Computed values

Compound; Space group; Theory; Result
scheelite-type SrCrO₄; -; MACE-MPA-0 (machine-learned potential); "unit cell volume 345.7 Å³; number of formula units Z 4"
K2MnMo2O8; P1; r²SCAN+U; "unit cell volume 668.8 Å³; number of atoms in the cell 39; volume per atom 17.15 Å³"
LiPr₂O₃H; Immm, No. 71; DFT (PBEsol); unit cell volume (14 atoms) 155.2 Å³
HfRe₂Si; Fm3̄m, No. 225; DFT (r2SCAN); unit cell volume (Z = 4) 242.7 Å³
Mg3Si4O10Cl2; C2/m; r²SCAN+U+rVV10; "unit cell volume 458.7 Å³; number of formula units Z 2"
Ti2VH7; Cmcm; DFT (r2SCAN); unit cell volume (Z = 4) 250.4 Å³
Nb₂CuCS₂; P3m1, No. 156; TPSS; "unit cell volume 89.48 Å³; number of formula units Z 1"
RbCuZrS₃; Cmcm, No. 63; DFT (PBEsol); "unit cell volume 526.1 Å³; number of formula units Z 4; volume per atom 21.92 Å³"
RuSi2; I4/mmm; DFT (r2SCAN); unit cell volume (Z = 8) 355.2 Å³
hexagonal CsMgCl₃; P6₃/mmc, No. 194; DFT (PBE); unit cell volume (10 atoms) 302.0 Å³
Al₃GaP₂As₂; R3m, No. 160; r²SCAN+rVV10; "unit cell volume (hexagonal axes) 515.9 Å³; number of formula units Z 3"
Sc₂BiTe; R3̄m, No. 166; PET-MAD-S 1.6 (machine-learned potential); "unit cell volume (hexagonal axes) 316.1 Å³; number of atoms in the cell 12"
BaSrTi₂O₆; Fm3̄m, No. 225; optB88-vdW; unit cell volume (40 atoms) 505.9 Å³
CsCl-type CaTe; -; DFT (PBEsol); "unit cell volume 57.78 Å³; number of atoms in the cell 2; volume per atom 28.89 Å³"
Nb₂BSb; P6₃/mmc, No. 194; DFT (r2SCAN); "unit cell volume 132.1 Å³; number of atoms in the cell 8"
US₂Cl₂; C2/m, No. 12; r²SCAN+rVV10; unit cell volume (Z = 4) 531.6 Å³
Fe₇Pd; Im3̄m, No. 229; DFT (r2SCAN); unit cell volume (16 atoms) 196.5 Å³
In₂CuGa; P4/mmm, No. 123; PET-OMAD-S (machine-learned potential); "unit cell volume 77.60 Å³; number of formula units Z 1"
CdCoAl₄O₈; F4̄3m, No. 216; DFT (PBEsol); "unit cell volume (56 atoms) 559.8 Å³; volume per atom 9.997 Å³"
α-Ta₅Si₃; -; DFT (r2SCAN); unit cell volume (Z = 4) 504.6 Å³
K3CaPu2O9; P-3m1; DFT (r2SCAN); "unit cell volume 231.4 Å³; number of atoms in the cell 15"
cubic BaTiO3; Pm-3m; BLYP; "unit cell volume 67.85 Å³; number of atoms in the cell 5"
LaTaNi₂Ge₂; P3̄m1, No. 164; MS0; "unit cell volume 103.5 Å³; number of formula units Z 1"
Nb₆BiSb; Pm3̄, No. 200; SevenNet-0 (machine-learned potential); "unit cell volume (8 atoms) 153.3 Å³; volume per atom 19.16 Å³"